Computed values

Rb$_{16}$Li$_7$AgAl$_8$H$_{48}$ [No. 12] by r2SCANh => total magnetic moment 0.00 μB per formula unit
Tl$_2$TcBrCl$_6$ [No. 1] by r2SCAN+rVV10 => total magnetic moment 2.0 μB per formula unit
GePS [No. 17] by r2SCAN+D4 => total magnetic moment 0.00 μB per formula unit
Sr$_3$BO$_5$ [No. 140] by r2SCAN meta-GGA => total magnetic moment 1.00 μB per formula unit
InAlO$_3$ [No. 160] by r2SCAN meta-GGA => total magnetic moment 0.00 μB per formula unit
CsMnOF$_3$ [No. 55] by PBE+U (remark: another spin order may be lower) => total magnetic moment 3.0 μB per formula unit
PbTeS$_{11}$ [No. 1] by DFT (PBE) => total magnetic moment 0.00 μB per formula unit
C15 LaMg$_2$ by r2SCAN meta-GGA => total magnetic moment 0.00 μB per formula unit
KInO$_2$ [No. 194] by r2SCAN meta-GGA => total magnetic moment 0.00 μB per formula unit
NaLaAu$_4$O$_8$ [No. 82] by r2SCAN meta-GGA => total magnetic moment 0.00 μB per formula unit
SrPbRu$_2$O$_6$ [No. 121] by DFT-LDA (remark: another spin order may be lower) => total magnetic moment 2.83 μB per formula unit
BaSrLaRuO6 [F-43m] by DFT (PBEsol) (remark: not the ground state) => total magnetic moment 2.96 μB per formula unit
CoScTe [No. 216] by r2SCAN+rVV10 => total magnetic moment 0.00 μB per formula unit
AgMn12Se12At [R3] by HSE06 hybrid DFT => total magnetic moment 0.00 μB per formula unit
PrZn$_3$MnN$_4$ [No. 1] by r2SCAN meta-GGA (remark: 4f moments left out) => total magnetic moment 0.00 μB per formula unit
Ta$_5$MnFe$_4$ [No. 123] by r2SCAN meta-GGA => total magnetic moment 3.85 μB per formula unit